Crystal	Symmetry	System	Theory	Remark	Result	expt.
CuAu-I Ga0.5Al0.5As	-	temperature: 300	Boltzmann equation in PET-MAD, on a structure that the potential relaxed and DFT didn't	-	average lattice thermal conductivity at 300 K from the Boltzmann transport equation with a machine-learned potential 39.84 W/m-K; κph at 300 K along the most thermally conductive direction, from the BTE using a machine learning potential (MLP) 41.26 W/m-K; lowest principal lattice thermal conductivity (LTC) at 300 K from a phonon BTE calculation with a machine learning potential (MLP) 36.99 W/m-K; anisotropy factor κ_lat(max)/κ_lat(min) at T = 300 K from the BTE with MLIP force constants 1.12; directionally averaged lattice thermal conductivity κL of the isotopically pure crystal at 300 K from the phonon BTE with an ML potential 40.55 W/m-K; mean frequency-normalised phonon linewidth at 300 K from MLIP-based Boltzmann transport 0.37 %	Ga0.5Al0.5As (alloy, F-43m): thermal conductivity = 11 W/(m K) (alloy)
tetragonal Ta4Rh (110)	I4/m	thickness t = 10.1 Å	LDA	doubtful: it includes the strain energy of another functional's geometry	specific surface energy 3.97 J m-2	-
cubic Cs2LiAmAt6	Fm-3m	-	r2SCAN+rVV10	-	magnitude of the Am spin magnetic moment with spin-orbit coupling 6.06 Bohr magnetons	-
tetragonal LiCa2SbO	P4/mmm	-	PBEsol	doubtful: the gap is so narrow that the bands may be inverted	hole conductivity effective mass (directional harmonic mean) 0.073 m_0	-
CaZrV2O8	I-4m2	-	BEEF-vdW	-	G_VRH 50.22 GPa; VRH-averaged elastic modulus E 132.9 GPa; second-order elastic constant C11 220.9 GPa; second-order elastic constant C12 46.63 GPa; second-order elastic constant C13 79.11 GPa; second-order elastic constant C33 302.9 GPa	-
rhombohedral BaAg2Sn	R-3m	Ba 3d5/2 core level	HSE06	-	electron binding energy with the Fermi level taken as zero 776.48 eV	-
monoclinic Ag2InGe	P2_1/m	-	r2SCAN	-	net magnetic moment μ 0.00 μ_B/atom	-
NbClF8	Pcca	-	r2SCAN+rVV10	-	effective mass of holes in the a direction 14 m_0; hole effective mass along [010] 40 m_0; c-axis hole effective mass 45 m_0	-
triclinic CsIr3Te8	P-1	-	r2SCAN	-	volume per atom 31.7 Å^3/atom	-
Y3O4Br	Cmcm	Tb on Y's site, site 8f at 0 0.31 0.6, in the growth that favours it most	r2SCAN with HSE06 band edges	-	formation energy with the Fermi level at midgap 0.07 eV	-
amorphous Zr43Mg23Ta22Si12 oxide	-	-	r2SCAN+rVV10	a learned potential made the glass	dens. 5.556 g/cm3; Young's modulus 116.091 GPa; average cation coordination number 5.751; bond length (mean) 2.041 Å; formation energy -3.296 eV/atom	-
rhombohedral Tm6UO12	R-3	zirconium replacing thulium, growth conditions giving the lowest defect formation energy	r2SCAN with HSE06 band edges	further charges may be stable; Its formation energy is below zero at every Fermi level, so either the crystal takes up this defect in bulk, or a competing phase that would limit it isn't listed	formation energy at the VBM for charge state +1 -2.95 eV; formation energy at the VBM for charge state 0 -0.27 eV	-